First-principles data

tetragonal Rh3ZnGa2 in P4/mmm, #123 was studied in r2SCAN, where its C_abs/V of a small sphere in water (400–700 nm) equals 15 μm²/μm³ and its C_abs/V of a small sphere in water (700–1350 nm) equals 6.9 μm²/μm³. tetragonal YbCo2Ge2 in I4/mmm, #139 was studied in r2SCAN, where its density of states at the Fermi level with spin-orbit coupling equals 1.32 per eV per atom. orthorhombic K5H4I in Immm, #71 was studied in LAK, where its computed band gap equals 3.90 eV. trigonal Cs2Sr(TeO4)(TeO3) in P3m1, #156 was studied in r2SCAN, where its total magnetic moment per atom equals 0.00 μ_B/atom. Within r2SCAN+rVV10, monoclinic KCeGeS4 in P21, #4 is found to have a shortest Ge–S distance of 2.18 Å, a shortest Ce–S distance of 2.87 Å and a shortest K–S distance of 3.21 Å. Within r2SCAN, tetragonal MgZnS2 in P-4m2, #115 ((001) biaxial strain, ε = -1%) is found to have a total energy per atom referenced to zero strain of 1.010 meV/atom and a half-trace of the in-plane stress tensor (compression negative) of -0.750 GPa. tetragonal BiGa2Se4 in P4/nnc, #126 (temperature: 300, grain: 20, mass of: Se, mass: 127.6) was studied in Boltzmann equation in r2SCAN+rVV10, with Se's mass set to 127.6, where its r2SCAN Boltzmann-transport lattice thermal conductivity κ_lat at 300 K, averaged over x, y and z, with the mass of one element artificially changed equals 2.66 W/m-K, its lattice thermal conductivity along the most conductive direction at 300 K (BTE, r2SCAN, atomic mass of one element changed) equals 4.10 W/m-K, its r2SCAN BTE phonon thermal conductivity κph in the direction of poorest heat conduction at 300 K, with one element assigned a different mass equals 1.94 W/m-K, its ratio of maximum to minimum directional lattice thermal conductivity at 300 K from the Boltzmann transport equation with r2SCAN and an altered atomic mass for one element equals 2.11, its κ_lat (avg., isotopically pure, 300 K, r2SCAN-BTE, mass of one element modified) equals 2.74 W/m-K and its mean relative phonon linewidth at 300 K (BTE, r2SCAN, one element's mass changed) equals 1.07 %. cubic CsAg4I5 in P213, #198 was studied in r2SCAN+rVV10, where its bulk modulus B0 equals 10 GPa. Within r2SCAN+rVV10, monoclinic Cs2Li2CeS4 in C2/m, #12 is found to have a ΔHf of -1.75 eV per atom. Within r2SCAN+rVV10, Ba3As2O8 (0001) covered by ZnO (11-20) is found to have a work of separation (WoS) of 0.77 J/m^2, a minimum interfacial distance of 2.08 Å and an interfacial dipole of 2.46 eV. monoclinic NaCoZr2F11 in C2/m, #12 was studied in HSE06, where its computed smallest direct band-gap energy Eg,dir equals 5.18 eV. orthorhombic Sc5Sb2Te2 in Cmce, #64 was studied in r2SCAN, where its ρλ along the worst axis equals 33.6 ×10⁻¹⁶ Ω m² and its current spin polarisation P equals -3 %.